First-principles data

Task: estimate the DFT-r2SCAN result for Ti2Si2PSe (space group P21/m).
Answer: net magnetic moment per formula unit 0.00 μB

Task: estimate the DFT-r2SCAN result for Sr2V2O5 (space group P4/mmm).
Answer: magnetic moment 0.00 μB/formula unit

Q: What does HSE06+D3 give for CdZnSn2Sb4 (space group I-4)?
A: The total magnetic moment is 0.00 μB/formula unit.

Task: estimate the r2SCAN+rVV10 result for Rb2TaNbSe6 (space group Cm).
Answer: net moment 0.00 μB per formula unit

Task: estimate the DFT-r2SCAN result for Co2ZnC (space group R3m).
Answer: net moment 0.00 μB/formula unit

Q: What does DFT-PBEsol give for VNbO4 (space group Cmmm) (remark: other calculations of this phase find no net moment)?
A: The net magnetic moment is 1.80 μB per formula unit.

Q: What does PBE0 give for Ra2LuTaO6 (space group Fm-3m)?
A: The total magnetic moment is 0.00 μB/formula unit.

Q: What does r2SCAN+rVV10 give for CaCdSb2 (space group P4/nmm)?
A: The total magnetic moment is 0.00 μB per formula unit.

Task: estimate the DFT-r2SCAN result for Y2IrSi (space group Amm2).
Answer: total spin moment 0.00 μB/formula unit

Q: What does DFT-r2SCAN give for CaNi3Zn2 (space group Cmmm)?
A: The total spin moment is 0.00 μB per formula unit.

Task: estimate the DFT-r2SCAN result for Cr3Ge (space group P4/mmm).
Answer: total magnetic moment 2.97 μB per formula unit

Q: What does r2SCAN+rVV10 give for orthorhombic MoTe2?
A: The net magnetic moment is 0.00 μB/formula unit.

Q: What does LDA (VWN) give for L12 Fe3Pt (space group Pm-3m)?
A: The total magnetic moment is 7.41 μB per formula unit.

Task: estimate the DFT-PBE result for HfTa4C5 (space group P63/mmc).
Answer: total magnetic moment per formula unit 0.00 μB

Task: estimate the DFT-r2SCAN result for MnFe2Co3 (space group P-3m1).
Answer: net magnetic moment per formula unit 14.00 μB

Q: What does r2SCAN+rVV10 give for Nb2Te5 (space group P-3m1)?
A: The net magnetic moment per formula unit is 0.00 μB.